YbC6 (space group No. 194) | the RPA on the rivals' mixture (on r2SCAN's orbitals) | RPA energy with respect to decomposition products 16 meV atom⁻¹